Computed values

compound; symmetry; functional; theoretical excess of the least direct gap over the band gap, by the optimally tuned hybrid [eV]
tetragonal BeCd4Te5; I-4; an optimally tuned hybrid (PBE-based, with a spin-orbit correction); 0.00
AgZnGaS3; Cm; an optimally tuned hybrid (PBE-based, with a spin-orbit correction); 0.04
struvite-type TlMgPO4·6H2O; -; an optimally tuned hybrid (PBE-based, with a spin-orbit correction); 0.11